PBEsol run on La2LuScGa4 (P4/mmm) finished: cell volume (8 atoms) = 178.0 Å³
SevenNet-0 (machine-learned potential) run on Ga5P2AsSb2 (Cm) finished: unit cell volume (20 atoms) = 489.6 Å³
PET-OMAD-S+D3(BJ) (machine-learned potential) run on InGa7Se7S (P3m1) finished: volume of the unit cell = 369.4 Å³, number of formula units Z = 1, volume per atom = 23.08 Å³
r²SCAN+U run on CuMo2O7 (P2/c) finished: cell volume V = 916.2 Å³, number of formula units Z = 6, volume per atom = 15.27 Å³
r²SCAN run on LuO(OH) (P21/m) finished: volume of the conventional unit cell = 82.64 Å³, number of formula units Z = 2
r²SCAN run on CoRh5Al6 (Immm) finished: conventional cell volume = 311.5 Å³, number of formula units Z = 2
PET-OMat-S (machine-learned potential) run on Fe2Mn3Pt (P-3m1) finished: unit cell volume (6 atoms) = 74.73 Å³
PET-OMAD-S (machine-learned potential) run on TiSi (Cmmm) finished: unit cell volume = 56.37 Å³, number of atoms in the cell = 4
HISS run on Ag3BiTe4 (C2/m) finished: cell volume V (16 atoms) = 447.3 Å³
LDA run on CoMn2Ni (P4/mmm) (remark: not the ground state; doubtful) finished: conventional cell volume = 39.51 Å³, number of formula units Z = 1
PBEsol run on Mg2Cd3S4Te (R3m) finished: cell volume (hexagonal axes, 30 atoms) = 774.4 Å³, volume per atom = 25.81 Å³
PBEsol run on cubic CsGeBr3 finished: cell volume V = 163.1 Å³, number of atoms in the cell = 5
HSE06+D3 run on Bi2Sb4SeTe8 (Cm) finished: unit cell volume (Z = 2) = 975.3 Å³
SevenNet-l3i5 (machine-learned potential) run on AsTaO4 (Cmc21) finished: conventional cell volume = 328.7 Å³, number of formula units Z = 4
PBEsol run on GaAl4N2As3 (I-4m2) finished: cell volume V (20 atoms) = 335.5 Å³
HSE06 run on Mg2GeO4 (Pnma) finished: conventional cell volume (28 atoms) = 305.2 Å³